First-principles data

DFT (r2SCAN) gives O3RaTi (space group No. 221) an energy above hull of 28 meV/atom, a cohesive energy of 6.20 eV/atom, a density of 8.04 g/cm³ and a formation energy with spin-orbit coupling of -3.261 eV/atom.
r²SCAN+rVV10 gives AgHoRaS3 (space group No. 12) an electron density of states mass of 0.50 m_e, an effective density of conduction states at 300 K of 9e+18 per cm³, a distance to the next conduction band of 0.55 eV, a hole mass of 0.77 m_e, a hole density of states mass of 1.2 m_e and an effective density of valence states at 300 K of 3.5e+19 per cm³.
r²SCAN+rVV10 predicts that BrH2Y (space group No. 164) (at 300 kelvin) has a cubic forces at classical thermal displacements percent of harmonic of 19, a four phonon percent of heat carrying phonons scattering of 5 and a tunnelling percent of conductivity of 1.
r²SCAN+rVV10 gives a VS2 contact to 1L-BiOBr a unrelaxed work of separation of 0.252 J/m², a spacing of 3.24 Å and a work function of the contact of 5.67 eV.